When HfTi2Ni2Pd2As4 [No. 6] is calculated with DFT-r2SCAN, the DOS at EF with SOC is 0.14 per eV per atom.
When Pt6InSb [P4/mmm] is calculated with DFT-r2SCAN, the DOS at EF with SOC is 0.41 per eV per atom.
When the Ti-Ta-Mn compound TiTa5Mn4 [No. 123] is calculated with DFT-r2SCAN, the DOS at EF with SOC is 0.40 per eV per atom and the cohesive energy with SOC is 5.61 eV atom⁻¹.
When AgMgSn2Se4 [P2/m] is calculated with DFT-r2SCAN, the DOS at EF with SOC is 0.18 per eV per atom.
We ran DFT-r2SCAN on the Sc-Zr-Bi compound ScZrBi [No. 129] and found that its DOS at EF with SOC is 0.87 per eV per atom.
We ran DFT-r2SCAN on chromium platinum boride (CrPtB) [No. 63] and found that its DOS at EF with SOC is 0.44 per eV per atom and its cohesive energy with SOC is 5.28 eV atom⁻¹.
When the Fe-Ir-Al compound FeIr3Al4 [No. 139] is calculated with DFT-r2SCAN, the DOS at EF with SOC is 0.16 per eV per atom and the cohesive energy with SOC is 5.61 eV atom⁻¹.